Calculated properties

AgLaCaF6 (P3), hole transport; r²SCAN+SOC (remark: The holes are so heavy that they may hop rather than move in bands, which the calculation assumes); peak relaxation-time-normalized power factor at room temperature: 3.3 ×10¹⁰ W/(m K² s); peak relaxation-time-normalized power factor at 600 K: 2.4 ×10¹⁰ W/(m K² s); peak relaxation-time-normalized power factor at 900 K: 2.0 ×10¹⁰ W/(m K² s)